Formula & Symmetry & Theory & Volume of the unit cell (hexagonal axes) [Å³] & Number of formula units Z \\
\hline
KNa$_{2}$Au$_{3}$P$_{2}$ & R$\bar{3}$m & PBEsol & 545.5 & 3 \\